At the r2SCAN+D4 level, SbTe2 (P-3m1) shows a highest plasma frequency of any direction of 4.57 eV, a resistivity times mean free path of 16.0 10⁻¹⁶ Ω m², a resistivity times mean free path, along the best axis of 15.1 10⁻¹⁶ Ω m² and a resistivity times mean free path, along the worst axis of 16.5 10⁻¹⁶ Ω m².